DFT results

crystal  symmetry  functional  unit cell volume (hexagonal axes, 12 atoms) [Å³]
ScLaSe2  R-3m  PET-MAD-S 1.6 (machine-learned potential)  291.3